{"compound": "BaNb2O4", "space_group": "Pbcm", "method": "DFT (r2SCAN)", "Ba 5p orbital occupancy per atom": 5.8, "occupied Ba 5p band centre relative to the VBM [eV]": -13.99, "Nb 4d orbital occupancy per atom": 3.3, "occupied Nb 4d band centre relative to the VBM [eV]": -3.77, "O 2p orbital occupancy per atom": 4.9, "occupied O 2p band centre relative to the VBM [eV]": -5.62}
{"compound": "LaAuOSe", "space_group": "P2_1", "method": "r2SCAN+rVV10", "O 2p orbital occupancy per atom": 4.7, "occupied O 2p band centre relative to the VBM [eV]": -3.15, "Se 4p orbital occupancy per atom": 4.6, "occupied Se 4p band centre relative to the VBM [eV]": -2.44}
{"compound": "Sc4CoPd2Ag", "space_group": "R-3m", "method": "DFT (r2SCAN)", "Ag 4d orbital occupancy per atom": 9.7, "Ag 4d-band center vs. E_F (occupied states) [eV]": -5.61}
{"compound": "Sr2MgBiSb", "space_group": "Cmc2_1", "method": "r2SCAN+rVV10", "Sb 5p orbital occupancy per atom": 4.9, "occupied Sb 5p band centre relative to the VBM [eV]": -1.62}
{"compound": "AgVCl6", "space_group": "R-3", "method": "DFT (r2SCAN)", "Ag 4d orbital occupancy per atom": 9.8, "occupied Ag 4d band centre relative to the VBM [eV]": -2.23, "V 3d orbital occupancy per atom": 3.4, "occupied V 3d band centre relative to the VBM [eV]": -3.40, "Cl 3p orbital occupancy per atom": 5.3, "occupied Cl 3p band centre relative to the VBM [eV]": -2.46}
{"compound": "MoRh2B4", "space_group": "Immm", "method": "DFT (r2SCAN)", "Mo 4d orbital occupancy per atom": 5.1, "Mo 4d-band center vs. E_F (occupied states) [eV]": -4.40, "Rh 4d orbital occupancy per atom": 8.0, "Rh 4d-band center vs. E_F (occupied states) [eV]": -3.93, "B 2p orbital occupancy per atom": 2.5, "B 2p-band center vs. E_F (occupied states) [eV]": -6.31}
{"compound": "EuNi5", "space_group": "P6/mmm", "method": "DFT (r2SCAN)", "Eu 5d orbital occupancy per atom": 2.3, "Eu 5d-band center vs. E_F (occupied states) [eV]": -2.96, "Eu 4f orbital occupancy per atom": 6.7, "Eu 4f-band center vs. E_F (occupied states) [eV]": -0.48, "Ni 3d orbital occupancy per atom": 8.8, "Ni 3d-band center vs. E_F (occupied states) [eV]": -1.97}
{"compound": "wolframite-type MgWO4", "space_group": "P2/c", "method": "DFT (r2SCAN)", "W 5d orbital occupancy per atom": 3.0, "occupied W 5d band centre relative to the VBM [eV]": -4.08, "O 2p orbital occupancy per atom": 5.0, "occupied O 2p band centre relative to the VBM [eV]": -2.34}
{"compound": "Lu2Sn2O7", "space_group": "Fd-3m", "method": "DFT (r2SCAN)", "Lu 5d orbital occupancy per atom": 1.1, "occupied Lu 5d band centre relative to the VBM [eV]": -2.64, "Lu 4f orbital occupancy per atom": 14, "occupied Lu 4f band centre relative to the VBM [eV]": -2.20, "Sn 5s orbital occupancy per atom": 0.6, "occupied Sn 5s band centre relative to the VBM [eV]": -6.26}
{"compound": "Pt8Ga2Sb", "space_group": "C2/m", "method": "DFT (r2SCAN)", "Sb 5s orbital occupancy per atom": 1.6, "Sb 5s-band center vs. E_F (occupied states) [eV]": -10.49, "Sb 5p orbital occupancy per atom": 3.1, "Sb 5p-band center vs. E_F (occupied states) [eV]": -5.14}
{"compound": "PaU2O8", "space_group": "Pmma", "method": "DFT (r2SCAN)", "Pa 6d orbital occupancy per atom": 1.5, "occupied Pa 6d band centre relative to the VBM [eV]": -4.68, "Pa 5f orbital occupancy per atom": 1.4, "occupied Pa 5f band centre relative to the VBM [eV]": -3.41, "U 6d orbital occupancy per atom": 1.5, "occupied U 6d band centre relative to the VBM [eV]": -4.75}
{"compound": "Hf3NiZn2Al3", "space_group": "P-62m", "method": "DFT (r2SCAN)", "Hf 5d orbital occupancy per atom": 3.3, "Hf 5d-band center vs. E_F (occupied states) [eV]": -2.42, "Ni 3d orbital occupancy per atom": 8.8, "Ni 3d-band center vs. E_F (occupied states) [eV]": -2.79, "Zn 3d orbital occupancy per atom": 9.9, "Zn 3d-band center vs. E_F (occupied states) [eV]": -7.84}
{"compound": "HfZrAu6", "space_group": "C2/m", "method": "DFT (r2SCAN)", "Hf 5d orbital occupancy per atom": 3.1, "Hf 5d-band center vs. E_F (occupied states) [eV]": -3.25, "Zr 4d orbital occupancy per atom": 3.1, "Zr 4d-band center vs. E_F (occupied states) [eV]": -2.93, "Au 5d orbital occupancy per atom": 9.6, "Au 5d-band center vs. E_F (occupied states) [eV]": -5.03}
{"compound": "Cs5NpSe6", "space_group": "C2/m", "method": "r2SCAN+rVV10", "Cs 5p orbital occupancy per atom": 6.0, "Cs 5p-band center vs. E_F (occupied states) [eV]": -8.18, "Np 6d orbital occupancy per atom": 2.7, "Np 5f orbital occupancy per atom": 3.9, "Np 5f-band center vs. E_F (occupied states) [eV]": -1.00, "Se 4p orbital occupancy per atom": 4.7}
{"compound": "BaAu2Te2", "space_group": "Pnma", "method": "r2SCAN+rVV10", "Ba 5p orbital occupancy per atom": 6.0, "occupied Ba 5p band centre relative to the VBM [eV]": -13.90, "Au 5d orbital occupancy per atom": 9.8, "occupied Au 5d band centre relative to the VBM [eV]": -4.35, "Te 5s orbital occupancy per atom": 1.9, "occupied Te 5s band centre relative to the VBM [eV]": -11.71}
{"compound": "La2Pd3Ge5", "space_group": "Ibam", "method": "DFT (r2SCAN)", "Ge 4s orbital occupancy per atom": 1.4, "Ge 4s-band center vs. E_F (occupied states) [eV]": -8.82, "Ge 4p orbital occupancy per atom": 2.7, "Ge 4p-band center vs. E_F (occupied states) [eV]": -3.38}
{"compound": "Y2Ir2Sn", "space_group": "Immm", "method": "DFT (r2SCAN)", "Y 4d orbital occupancy per atom": 2.0, "Y 4d-band center vs. E_F (occupied states) [eV]": -2.68, "Ir 5d orbital occupancy per atom": 8.1, "Ir 5d-band center vs. E_F (occupied states) [eV]": -2.74, "Sn 5s orbital occupancy per atom": 1.3, "Sn 5s-band center vs. E_F (occupied states) [eV]": -8.30}
{"compound": "Zr2Ag", "space_group": "C2/m", "method": "DFT (r2SCAN)", "Zr 4d orbital occupancy per atom": 3.1, "Zr 4d-band center vs. E_F (occupied states) [eV]": -1.38, "Ag 4d orbital occupancy per atom": 9.7, "Ag 4d-band center vs. E_F (occupied states) [eV]": -5.34}
{"compound": "thiospinel CoRh2S4", "method": "DFT (r2SCAN)", "Co 3d orbital occupancy per atom": 7.5, "occupied Co 3d band centre relative to the VBM [eV]": -2.57, "Rh 4d orbital occupancy per atom": 7.8, "occupied Rh 4d band centre relative to the VBM [eV]": -2.81, "S 3p orbital occupancy per atom": 4.5, "occupied S 3p band centre relative to the VBM [eV]": -4.04}
{"compound": "NiTi2(PO4)3", "space_group": "R-3c", "method": "r2SCAN+U", "O 2p orbital occupancy per atom": 5.0, "occupied O 2p band centre relative to the VBM [eV]": -5.74}
{"compound": "Sc2Rh5SiB2", "space_group": "P4/mbm", "method": "DFT (r2SCAN)", "Sc 3d orbital occupancy per atom": 1.8, "Sc 3d-band center vs. E_F (occupied states) [eV]": -3.17, "Rh 4d orbital occupancy per atom": 8.3, "Rh 4d-band center vs. E_F (occupied states) [eV]": -3.54, "Si 3p orbital occupancy per atom": 2.8, "Si 3p-band center vs. E_F (occupied states) [eV]": -4.49}
{"compound": "GaSn4Se6", "space_group": "Cc", "method": "r2SCAN+rVV10", "Se 4p orbital occupancy per atom": 4.5, "Se 4p-band center vs. E_F (occupied states) [eV]": -3.23}
{"compound": "Pd2GaAl4", "space_group": "R-3m", "method": "DFT (r2SCAN)", "Pd 4d orbital occupancy per atom": 9.3, "Pd 4d-band center vs. E_F (occupied states) [eV]": -4.37, "Ga 4s orbital occupancy per atom": 1.1, "Ga 4s-band center vs. E_F (occupied states) [eV]": -6.63, "Ga 4p orbital occupancy per atom": 2.3, "Ga 4p-band center vs. E_F (occupied states) [eV]": -3.04}
{"compound": "YO", "space_group": "Pmmn", "method": "DFT (r2SCAN)", "Y 4d orbital occupancy per atom": 1.5, "occupied Y 4d band centre relative to the VBM [eV]": -3.97, "O 2p orbital occupancy per atom": 4.9, "occupied O 2p band centre relative to the VBM [eV]": -5.56}